Crystal  Method  Remark  Result
Rb2HgO2(001) [I4/mmm]/CdS(100) [F-43m]  r²SCAN+rVV10  -  work of separation per unit area 0.65 J m⁻²; shortest distance across the interface 2.24 Å; interface dipole -2.70 eV
Fm-3m PbSe(100) on Fm-3m AgCl(100)  r²SCAN+rVV10  -  work of separation per unit area 0.572 J m⁻²; shortest distance across the interface 2.87 Å; interface dipole -0.810 eV
Im-3m Li(100) on P4/mmm CoPt(001)  r²SCAN+rVV10  -  work of separation per unit area 3.27 J m⁻²; shortest distance across the interface 2.55 Å; contact potential -2.16 eV
I4/mcm Ta2Ni(110) on R3m GeTe(11-20)  r²SCAN+rVV10  this method failed a lab check: work of separation  work of separation per unit area 3.07 J m⁻²
La2O2S(01-11) [P-3m1]/Ba2Bi2O5(100) [P21/c]  r²SCAN+rVV10  -  work of separation per unit area 0.53 J m⁻²; shortest distance across the interface 2.46 Å; interface dipole 0.34 eV
MgBr2(0001) [P-3m1]/LiRhO2(0001) [R-3m]  r²SCAN+rVV10  -  work of separation per unit area 0.260 J m⁻²; shortest distance across the interface 2.65 Å; interface dipole 0.129 eV
Sc3InN(100) [Pm-3m]/Bi2GeTe4(0001) [R-3m]  r²SCAN+rVV10  this method failed a lab check: work of separation  work of separation per unit area 2.20 J m⁻²
CsPbCl3(100) [Pm-3m]/ZnSe(100) [F-43m], fit 2  r²SCAN+rVV10  -  work of separation per unit area 0.604 J m⁻²; shortest distance across the interface 2.42 Å; interface dipole -0.764 eV
Mo3Ga(100) [Pm-3n]/AlF3(01-12) [R-3c]  r²SCAN+rVV10  this method failed a lab check: work of separation  work of separation per unit area 0.867 J m⁻²
MoO2(10-1) [P21/c]/SnSe(100) [Pnma], fit 2  r²SCAN+rVV10  this method failed a lab check: work of separation  work of separation per unit area 0.322 J m⁻²
Pm(0001) [P63/mmc]/Sr3V2O8(0001) [R-3m]  r²SCAN+rVV10  this method failed a lab check: work of separation  work of separation per unit area 1.06 J m⁻²
Ca3PN(110) [Pm-3m]/SnO2(100) [P42/mnm]  r²SCAN+rVV10  -  work of separation per unit area 1.32 J m⁻²; shortest distance across the interface 2.38 Å
Im-3m Li(111) on P63/mmc Tc(0001)  r²SCAN+rVV10  -  work of separation per unit area 2.06 J m⁻²; shortest distance across the interface 2.59 Å; contact potential -1.85 eV
P6422 TaSi2(10-10) on F-43m ZnS(110)  r²SCAN+rVV10  this method failed a lab check: work of separation  work of separation per unit area 1.53 J m⁻²
AlInP2(112) [P-4m2] [zincblende (110)]/OsAl2(001) [I4/mmm]  r²SCAN+rVV10  -  work of separation per unit area 1.67 J m⁻²; shortest distance across the interface 2.37 Å; interface dipole 1.58 eV
Pm-3m ScAl3(111) on P63/mmc MoS2(0001)  r²SCAN+rVV10  this method failed a lab check: work of separation  work of separation per unit area 0.44 J m⁻²